Calculated properties

Compound; Space group; Theory; Result
MnSn3S6; P21/m; DFT-r2SCAN; Curie-Weiss temperature θCW -242 K
CaZnAsCl; R-3m; rVV10; cell volume per atom 23.7 Å3/atom